Formula & Space group & Functional & Remark & Result \\
\hline
strontium calcium iodide SrCaI$_{4}$ & No. 10 & r2SCAN+rVV10 & - & volume of the conventional unit cell 256.2 Å³; number of formula units Z 1; volume per atom 42.70 Å³ \\
francium silver bromide Fr$_{3}$Ag$_{2}$Br$_{7}$ & No. 139 & r2SCAN+rVV10 & - & volume of the conventional unit cell 835.2 Å³; number of atoms in the cell 24 \\
LaRhCuZn intermetallic & No. 51 & r2SCAN+rVV10 & - & volume of the conventional unit cell 142.7 Å³; number of formula units Z 2 \\
niobium nickel germanide NbNiGe & No. 139 & DFT-PBEsol & - & volume of the conventional unit cell (12 atoms) 168.5 Å³ \\
pseudobrookite Sc$_{2}$TiO$_{5}$ & - & DFT-PBEsol & - & volume of the conventional unit cell (32 atoms) 396.8 Å³ \\
MnSbTe & P21/c & DFT-PBEsol & - & volume of the conventional unit cell (12 atoms) 250.7 Å³ \\
Ti$_{4}$O$_{5}$F & No. 5 & DFT-r2SCAN & - & volume of the conventional unit cell 211.0 Å³; number of atoms in the cell 20 \\
PtCo2NiGe4 & Pm & DFT-PBEsol & - & volume of the conventional unit cell (8 atoms) 109.4 Å³; volume per atom 13.68 Å³ \\
CdZn$_{15}$Ge$_{15}$Sb$_{32}$Po & No. 81 & HSEsol & - & volume of the conventional unit cell 1823 Å³; number of atoms in the cell 64 \\
copper tantalum germanide CuTaGe & No. 139 & TM & doubtful: the cell isn't fully relaxed & volume of the conventional unit cell 173.1 Å³; number of formula units Z 4 \\
lithium iron gold oxide Li$_{2}$FeAuO$_{4}$ & No. 10 & r2SCAN+U & - & volume of the conventional unit cell (Z = 1) 84.08 Å³ \\
cesium mercury telluride Cs$_{2}$HgTe$_{2}$ & No. 12 & DFT-PBE & - & volume of the conventional unit cell 582.9 Å³; number of atoms in the cell 10 \\
Cs3Tl2InO6 & C2/m & r2SCAN+D3(BJ)-ATM & - & volume of the conventional unit cell 425.1 Å³; number of atoms in the cell 24 \\
Pb$_{2}$Hg$_{3}$S$_{4}$Se & No. 44 & DFT-PBEsol & - & volume of the conventional unit cell 590.9 Å³; number of formula units Z 2; volume per atom 29.55 Å³ \\
Sn3Se4Te2 & P3m1 & optB88-vdW & - & volume of the conventional unit cell (Z = 1) 259.0 Å³ \\
SrCaZrTiO$_{6}$ & No. 112 & DFT (LDA) & - & volume of the conventional unit cell 240.2 Å³; number of formula units Z 2; volume per atom 12.01 Å³ \\
potassium silver fluoride KAgF$_{4}$ & No. 140 & DFT-r2SCAN & - & volume of the conventional unit cell 394.3 Å³; number of atoms in the cell 24; volume per atom 16.43 Å³ \\
cesium gold selenide CsAuSe$_{2}$ & No. 63 & r2SCAN+rVV10 & - & volume of the conventional unit cell (Z = 4) 648.3 Å³; volume per atom 40.52 Å³ \\
ZnCd2C3N6 & C2/m & PET-OMat-S (machine-learned potential) & - & volume of the conventional unit cell 306.7 Å³; number of formula units Z 2; volume per atom 12.78 Å³ \\
lithium scandium copper antimonide LiScCu$_{2}$Sb$_{2}$ & No. 160 & DFT-HSE06 & - & volume of the conventional unit cell (hexagonal axes) 349.0 Å³; number of formula units Z 3; volume per atom 19.39 Å³ \\
SiSn & No. 44 & PET-OMAD-S (machine-learned potential) & - & volume of the conventional unit cell 226.4 Å³; number of formula units Z 4 \\
V$_{5}$RhPt$_{4}$ intermetallic & No. 123 & DFT-r2SCAN & - & volume of the conventional unit cell (Z = 1) 140.7 Å³ \\
Au$_{2}$HfAl intermetallic & No. 225 & DFT-r2SCAN & - & volume of the conventional unit cell (16 atoms) 284.0 Å³ \\
cobalt gallium sulfide Co$_{2}$Ga$_{2}$S$_{5}$ & No. 194 & r2SCAN+rVV10 & - & volume of the conventional unit cell 315.6 Å³; number of atoms in the cell 18 \\